ClCrTb8Te13 (Cmc21, orthorhombic)
functional: r2SCAN+rVV10
Cr local moment (4f moments not included): 3.08 Bohr magnetons